Computed values

1. La3Cu3Al8 (Immm): r2SCAN stiffness coefficient c11 157 GPa, stiffness coefficient c12 58.0 GPa, stiffness coefficient c13 42.5 GPa, stiffness coefficient c22 89.5 GPa, stiffness coefficient c23 58.4 GPa, stiffness coefficient c33 140 GPa
2. Zn6ZrY2 (P6/mmm, #191): r2SCAN stiffness coefficient c11 181 GPa, stiffness coefficient c12 43.6 GPa, stiffness coefficient c13 55.4 GPa, stiffness coefficient c33 112 GPa, stiffness coefficient c44 55.6 GPa
3. ordered Hf0.125Ti0.875N (Fm-3m, #225): r2SCAN stiffness coefficient c11 604 GPa, stiffness coefficient c12 135 GPa, stiffness coefficient c44 169 GPa
4. InPdCa2O6 (P2_1/c, #14): r2SCAN stiffness coefficient c11 215 GPa, stiffness coefficient c12 125 GPa, stiffness coefficient c13 106 GPa, stiffness coefficient c22 248 GPa, stiffness coefficient c23 113 GPa, stiffness coefficient c33 239 GPa
5. C15H6CuN7S (Pmn2_1, #31): r²SCAN+rVV10 stiffness coefficient c44 10.5 GPa, stiffness coefficient c55 14.2 GPa, stiffness coefficient c66 6.2 GPa
6. schafarzikite-type MnSb2O4: r²SCAN+U stiffness coefficient c11 56.8 GPa, stiffness coefficient c12 49.4 GPa, stiffness coefficient c13 27.4 GPa, stiffness coefficient c33 109 GPa, stiffness coefficient c44 18.7 GPa, stiffness coefficient c66 37.9 GPa
7. C10H16O10Zn (P-1, #2): r²SCAN+rVV10 stiffness coefficient c11 58.8 GPa, stiffness coefficient c12 14.1 GPa, stiffness coefficient c13 37.8 GPa, stiffness coefficient c22 30.8 GPa, stiffness coefficient c23 14.7 GPa, stiffness coefficient c33 52.1 GPa
8. TaZr3Ca4N8 (R-3m, #166): r2SCAN stiffness coefficient c11 398 GPa, stiffness coefficient c12 92.1 GPa, stiffness coefficient c13 80.6 GPa, stiffness coefficient c33 363 GPa, stiffness coefficient c44 126 GPa, stiffness coefficient c14 -5.9 GPa
9. Ca6Ag3Sn5 (Cm): r2SCAN stiffness coefficient c44 28.8 GPa, stiffness coefficient c55 30.0 GPa, stiffness coefficient c66 15.3 GPa, stiffness coefficient c15 1.3 GPa, stiffness coefficient c25 5.8 GPa, stiffness coefficient c35 -1.3 GPa
10. orthorhombic barium metaplumbate: r2SCAN stiffness coefficient c11 205 GPa, stiffness coefficient c12 65.5 GPa, stiffness coefficient c13 78.4 GPa, stiffness coefficient c22 197 GPa, stiffness coefficient c23 79.5 GPa, stiffness coefficient c33 208 GPa
11. AgTaP2O8 (C2/m, #12): r2SCAN (remark: elastically unstable) stiffness coefficient c11 104 GPa, stiffness coefficient c12 54.1 GPa, stiffness coefficient c13 26.7 GPa, stiffness coefficient c22 170 GPa, stiffness coefficient c23 26.7 GPa, stiffness coefficient c33 41.0 GPa
12. Ag2SrGeSe2S2 (C2, #5): r2SCAN stiffness coefficient c44 16.3 GPa, stiffness coefficient c55 19.7 GPa, stiffness coefficient c66 18.5 GPa, stiffness coefficient c15 -12.6 GPa, stiffness coefficient c25 -5.0 GPa, stiffness coefficient c35 -11.9 GPa
13. GaAu7 (Fm-3m, #225): r2SCAN stiffness coefficient c11 157 GPa, stiffness coefficient c12 140 GPa, stiffness coefficient c44 17.7 GPa
14. IrZnCa2O6 (C2/m, #12): r2SCAN stiffness coefficient c11 231 GPa, stiffness coefficient c12 98.7 GPa, stiffness coefficient c13 128 GPa, stiffness coefficient c22 236 GPa, stiffness coefficient c23 110 GPa, stiffness coefficient c33 252 GPa
15. Th(SeO3)2 (thorium selenite) (P2_1/c, #14): r2SCAN stiffness coefficient c11 134 GPa, stiffness coefficient c12 31.2 GPa, stiffness coefficient c13 24.1 GPa, stiffness coefficient c22 85.0 GPa, stiffness coefficient c23 30.4 GPa, stiffness coefficient c33 40.9 GPa
16. rock-salt lutetium bismuthide: r²SCAN+rVV10 stiffness coefficient c11 155 GPa, stiffness coefficient c12 17.8 GPa, stiffness coefficient c44 29.1 GPa
17. CaTeO4 (P2/c): r2SCAN stiffness coefficient c46 -19.8 GPa
18. PdN2F3 (C2/m, #12): r²SCAN+rVV10 stiffness coefficient c44 14.6 GPa, stiffness coefficient c55 6.0 GPa, stiffness coefficient c66 5.4 GPa, stiffness coefficient c15 2.4 GPa, stiffness coefficient c25 -5.5 GPa, stiffness coefficient c35 -0.4 GPa
19. Sn4NiY2 (Amm2, #38): r2SCAN stiffness coefficient c44 33.1 GPa, stiffness coefficient c55 38.2 GPa, stiffness coefficient c66 47.2 GPa
20. Al2GaN3 (Cm, #8): r2SCAN stiffness coefficient c44 122 GPa, stiffness coefficient c55 136 GPa, stiffness coefficient c66 117 GPa, stiffness coefficient c15 -19.2 GPa, stiffness coefficient c25 15.9 GPa, stiffness coefficient c35 14.6 GPa
21. PbTiO3 (lead titanate) (R-3c, #167): r2SCAN stiffness coefficient c11 312 GPa, stiffness coefficient c12 143 GPa, stiffness coefficient c13 122 GPa, stiffness coefficient c33 327 GPa, stiffness coefficient c44 89.9 GPa, stiffness coefficient c14 20.2 GPa
22. Ag4ScLa3 (P4/mmm, #123): r2SCAN stiffness coefficient c11 68.9 GPa, stiffness coefficient c12 49.8 GPa, stiffness coefficient c13 54.6 GPa, stiffness coefficient c33 90.5 GPa, stiffness coefficient c44 23.4 GPa, stiffness coefficient c66 31.6 GPa
23. CaFe2O4-type Dy2BaS4: r²SCAN+rVV10 stiffness coefficient c11 99.8 GPa, stiffness coefficient c12 38.5 GPa, stiffness coefficient c13 40.9 GPa, stiffness coefficient c22 128 GPa, stiffness coefficient c23 51.6 GPa, stiffness coefficient c33 118 GPa
24. Ga2MgCa (Pnma, #62): r2SCAN stiffness coefficient c11 72.1 GPa, stiffness coefficient c12 18.7 GPa, stiffness coefficient c13 30.8 GPa, stiffness coefficient c22 127 GPa, stiffness coefficient c23 20.3 GPa, stiffness coefficient c33 87.2 GPa